Calculated properties

Hf2ZrTiN [P4/mmm] by DFT (r2SCAN) → Hf-5d N(EF) per eV per Hf atom 0.39, Zr-4d N(EF) per eV per Zr atom 0.43, Ti-3d N(EF) per eV per Ti atom 1.05, N-2p N(EF) per eV per N atom 0.026
tetragonal AgMg3Sc4 [P4/mmm] by DFT (r2SCAN) → mean Bader charge on scandium atoms 1.09 e, mean Bader charge on magnesium atoms -0.75 e, mean Bader charge on silver atoms -2.11 e
hexagonal PtTe2Y6 [P-62m] by r2SCAN+rVV10 → saturation magnetic polarisation Js 0.098 T, spin polarization at the Fermi level -12 %
PtSn4-type IrSn4, (001) slab, 2 Sn termination above Ir by DFT (r2SCAN) → vertical relaxation of surface tin (negative towards the centre of the slab) -0.13 Å
orthorhombic Hf2N3Sc [Immm] by DFT (r2SCAN) → r2SCAN square-wire resistivity ρ (w = 8 nm, T = 300 K) 19.2 μΩ cm
CdF2(111)/hexagonal MoS2(0001) by r2SCAN+rVV10 with HSE06 band edges → valence-band edge of the film above that of the substrate -3.85 eV, conduction-band edge of the film above that of the substrate -0.0669 eV
orthorhombic AsCuNa2 [Cmcm] by DFT (r2SCAN) → ΔEf -0.47 eV/atom
monoclinic NaO4TaTl2 [Cm] by hybrid DFT (HSE06) → volume 19.6 Å³/atom
triclinic Ag3Cl6Cs [P1] by r2SCAN+rVV10 → mean Bader charge on cesium atoms 0.87 e, mean Bader charge on silver atoms 0.76 e, mean Bader charge on chlorine atoms -0.53 e
tetragonal Cd2SeTe3Zn2 [P-4m2] by hybrid DFT (HSE06) → volume 30.4 Å³/atom
triclinic C40H28MnN2O6 [P-1] by r2SCAN+rVV10 → magnetization M 0.06 μB per atom
trigonal InIr2Te3 [P-3m1] by r2SCAN+rVV10 → ηQ(In) 0.00, electric field gradient Vzz at Te -8.59 ×10²¹ V/m², ηQ(Te) 0.72
tetragonal AlCoFeO4 [P4122] by hybrid DFT (HSE06) → computed band gap Eg 2.56 eV
monoclinic MoO6Sr2Ti [C2/m] by r2SCAN+U → hole effective mass at 9° from the a axis 3.9 m_e, effective hole mass along a direction tilted 9° from the normal to the a–b plane 4.0 m_e, hole eff. mass (b direction) 8.2 m_e
tetragonal CdP2, As atom occupying a P lattice site (As(P)), site 8b at 0.19 0.71 0.43, in the growth that favours it most by r2SCAN with HSE06 band edges → energy of defect formation with the Fermi level at the gap centre 0.12 eV
YGe(001) covered by Pd7Se2(10-1) by r2SCAN+rVV10 → ideal work of separation (W_sep) 3.08 J/m^2, shortest film–substrate distance 2.41 Å, contact potential difference (CPD) 1.78 eV